According to DFT (r2SCAN), V₂CrCoIr₂Al₂ [#115] has a DOS at the Fermi level of 0.37 per eV per atom. According to DFT (r2SCAN), InMoN2 [P-3m1] has an atomic volume of 13 Å³/atom. According to rev-vdW-DF2, Se₂S [#4] (-3.6% biaxial strain in the (001) plane, other dimensions held) (remark: doubtful: it relaxed to a cell whose proportions differ from the given one's by over 8%) has an electron effective mass m* of 0.30 m_0.